Task: estimate the r²SCAN result for Cr<sub>2</sub>(CN<sub>2</sub>)<sub>3</sub> (R-3c, No. 167).
Answer: sum of the 0 K compliance matrix elements S<sub>11</sub> and S<sub>12</sub> 6.47 1/TPa, elastic compliance S<sub>13</sub> at 0 K -1.05 1/TPa and elastic compliance S<sub>33</sub> at 0 K 2.56 1/TPa

Q: What does r²SCAN give for Hf<sub>2</sub>(CN<sub>2</sub>)N<sub>2</sub> (P-3m1, No. 164)?
A: The sum of the 0 K compliance matrix elements S<sub>11</sub> and S<sub>12</sub> is 3.15 1/TPa, the elastic compliance S<sub>13</sub> at 0 K is -1.06 1/TPa and the elastic compliance S<sub>33</sub> at 0 K is 3.64 1/TPa.